DFT results

| crystal | symmetry | system | theory | remark | formation energy [eV per atom] |
|---|---|---|---|---|---|
| Pd9Te4 | P21/c | - | r²SCAN | - | -0.3 |
| Ag2PbRhCl8 | No. 2 | - | r²SCAN+rVV10 | - | -0.9 |
| ZrTa4Nb | No. 164 | - | r²SCAN | - | 0.1 |
| Hf2VNi | No. 123 | - | r²SCAN | - | -0.2 |
| CrTi2HfC2N2 | No. 8 | Cm configuration, 54% heteroatomic pairs | PET-OMat-S (machine-learned potential) | - | -1.1 |
| Hf3ZrIn2C2 | P-3m1 | - | MS-PBEl | doubtful: it includes the strain energy of another functional's geometry | -0.8 |
| Y3BiRu4O14 | No. 166 | - | r²SCAN | - | -2.1 |
| RuNi2AgAl4 | No. 123 | - | r²SCAN | - | -0.5 |
| ordered Ru5Si0.5Ge0.5 | No. 12 | - | mBEEF | doubtful: it includes the strain energy of another functional's geometry | 0.0 |
| NaLuTe2 | No. 156 | P3m1 configuration, 38% heteroatomic pairs | PBEsol | - | -1.1 |
| Sc6InN7 | No. 71 | - | PBEsol | - | -1.7 |
| ScPtCd | I4mm | - | PET-OMat-S (machine-learned potential) | - | -0.8 |
| RuB | No. 109 | - | HSE06 | doubtful: it includes the strain energy of another functional's geometry | -0.4 |
| Sc2Rh3Si | No. 166 | - | r²SCAN | - | -1.0 |
| LaRhO3 | Pnma | - | r²SCAN+rVV10 | - | -2.5 |
| Mg2PbSiAs4 | I-4 | - | SevenNet-l3i5 (machine-learned potential) | - | -0.2 |